Simulation summary

- HfZr2Ni4Bi4 in I-42m: r²SCAN single-crystal elastic constant C11 193 GPa, single-crystal elastic constant C12 62.5 GPa, single-crystal elastic constant C13 62.1 GPa, single-crystal elastic constant C33 188 GPa, single-crystal elastic constant C44 52.9 GPa, single-crystal elastic constant C66 58.9 GPa
- orthorhombic Fe5Ni3 in Cmmm: r²SCAN single-crystal elastic constant C44 62.3 GPa, single-crystal elastic constant C55 128 GPa, single-crystal elastic constant C66 138 GPa
- Ta5NbIr2 in P-4m2: r²SCAN single-crystal elastic constant C11 514 GPa, single-crystal elastic constant C12 124 GPa, single-crystal elastic constant C13 129 GPa, single-crystal elastic constant C33 508 GPa, single-crystal elastic constant C44 103 GPa, single-crystal elastic constant C66 101 GPa
- orthorhombic TaIrCu in Imm2: r²SCAN single-crystal elastic constant C11 357 GPa, single-crystal elastic constant C12 226 GPa, single-crystal elastic constant C13 136 GPa, single-crystal elastic constant C22 327 GPa, single-crystal elastic constant C23 220 GPa, single-crystal elastic constant C33 454 GPa